crystal & space group & case & theory & remark & result & measured \\
\hline
Ni4YSi(110) slab & Cmmm & - & RPA, on RPBE's structures & - & adsorption energy of CO in the random phase approximation -1.83 eV & - \\
PaAc3K3S8 & R-3m & - & r²SCAN+rVV10 & - & in-plane electron effective mass m*_ab 1.9 m₀; conduction-band effective mass along c 1.7 m₀ & - \\
YAg (100)/Gd3GaO6 (110) junction & - & - & r²SCAN+rVV10 & this method failed a lab check: work of separation & ideal work of separation 1.86 J/m2 & - \\
L12 Fe3Ge & - & - & r2SCAN meta-GGA & - & log-log slope of magnetic moment versus volume 0.60; modulus of hydrostatic compression 164 GPa & - \\
LiAg2VS3Se & Cm & - & r2SCAN meta-GGA & - & G_VRH 7.79 GPa; Young's modulus (Voigt–Reuss–Hill average) 20.51 GPa; Poisson's ratio (Voigt–Reuss–Hill average) 0.316; longitudinal sound speed in the polycrystalline material 2.901 km/s; S-wave velocity of the polycrystalline material 1.504 km/s & - \\
α-MnAs(10-10) slab & - & As termination above 2 Mn & r2SCAN meta-GGA & - & outward relaxation of surface As atoms relative to the slab center -0.04 Å & - \\
GaV5Si2 & I4/mcm & - & r2SCAN meta-GGA & - & average imaginary part of the interband relative permittivity (800–2500 nm) 46 & - \\
orthorhombic SiS2 & - & Cl substituting for S (Cl_S), in the growth that favours it most & r²SCAN+rVV10 with HSE06 band edges & - & formation energy at the VBM for charge state +1 -0.15 eV; formation energy at the VBM for charge state 0 1.85 eV; formation energy at the VBM for charge state -1 4.74 eV & - \\
HgCu2Br3I & P1 & - & HLE17 & - & calculated E_g 1.34 eV & - \\
Co5V3 & Cmmm & - & r2SCAN meta-GGA & - & net magnetic moment μ 1.13 μB/atom & - \\
Pb4SO3 & Pm & - & rVV10 & - & mean interatomic distance between oxygen and its 4 nearest neighbouring atoms 2.523 Å; mean interatomic distance between sulfur and its 4 nearest neighbouring atoms 2.686 Å & - \\
Sc6GeTe5 & C2/m & - & r2SCAN meta-GGA & - & ⟨q_Bader⟩(Sc) 1.54 e; ⟨q_Bader⟩(Ge) -2.21 e; ⟨q_Bader⟩(Te) -1.41 e & - \\
V2PdSe2S4 & C2/m & - & r²SCAN+rVV10 & - & absorption cross section per unit volume of a small sphere in water from 400 to 700 nm 9.9 μm²/μm³; absorption cross section per unit volume of a small sphere in water from 700 to 1350 nm 3.9 μm²/μm³ & - \\
Zn5MgBaP2 & P4/mmm & - & MACE-MPA-0 (machine-learned potential) & - & softest optical mode frequency at q = 0 (negative if unstable) 42.82 cm⁻¹ & - \\
VLuO3 & Pnma & - & r²SCAN+U & - & Curie temperature 53 K; magnetic ordering temperature in the mean-field approximation 71 K; Curie–Weiss temperature 71 K; magnon bandwidth W 33 meV; spin-wave stiffness 49 meV Å²; exchange stiffness constant A_ex 0.72 pJ/m & Curie-Weiss temperature -220 K (distorted perovskite, annealed sample, magnetic susceptibility) \\
VMgO3 & P-1 & - & r²SCAN+U & - & max. atomic moment 0.75 Bohr magnetons; magnetic polarization J 0.00 T; energy of the lowest non-ferromagnetic order relative to the ferromagnetic state -9 meV per magnetic atom & - \\